Simulation summary

Task: estimate the r2SCAN+rVV10 result for In2O3 (space group R-3m).
Answer: cell volume V (hexagonal axes) 198.6 Å³ and number of atoms in the cell 15

Task: estimate the DFT-r2SCAN result for tetragonal Ga2NaPt2 (space group P4/mbm).
Answer: unit cell volume 161.3 Å³ and number of atoms in the cell 10

Task: estimate the CHGNet 0.3.0 (machine-learned potential) result for tetragonal O6SnSr2Ti (space group P4/mmm).
Answer: unit cell volume (10 atoms) 131.2 Å³

Task: estimate the DFT-r2SCAN result for NiCr2Te4 (space group Fd-3m).
Answer: unit-cell volume (56 atoms) 1363 Å³

Task: estimate the DFT-r2SCAN result for orthorhombic Bi2SbSe4 (space group Imma).
Answer: cell volume 829.4 Å³ and number of formula units Z 4

Task: estimate the DFT-r2SCAN result for Li4Ta2O7 (space group I4/mmm).
Answer: cell volume V (26 atoms) 269.4 Å³

Q: What does DFT-PBEsol give for cubic AuCr4InSe8 (space group F-43m)?
A: The unit cell volume is 1197 Å³ and the number of atoms in the cell is 56.

Q: What does DFT-r2SCAN give for rock-salt CHf (space group Fm-3m)?
A: The unit cell volume is 100.4 Å³ and the number of formula units Z is 4.

Task: estimate the DFT-r2SCAN result for KPd3TlS2 (space group R-3m).
Answer: cell volume V (hexagonal axes) 505.7 Å³ and number of atoms in the cell 21

Q: What does DFT-r2SCAN give for monoclinic Ag2MgS2Se2Si (space group C2)?
A: The unit cell volume is 373.0 Å³ and the number of atoms in the cell is 16.

Q: What does vdW-DF2 give for MgHg3S2Te2 (space group R3m)?
A: The conventional cell volume (hexagonal axes, 24 atoms) is 815.0 Å³.

Task: estimate the DFT-r2SCAN result for triclinic In2Si2Sn3 (space group P1).
Answer: cell volume (Z = 11) 2225 Å³ and volume per atom 28.89 Å³